Simulation summary

Calculations on Ga4Sb3N [P-43m] with GGA-PBEsol yield a unit cell volume (8 atoms) of 186.4 Å³ and a volume per atom of 23.30 Å³.
Calculations on NaZrMnH6 [P4/nmm] with r²SCAN yield a unit cell volume of 154.6 Å³ and a number of formula units Z of 2.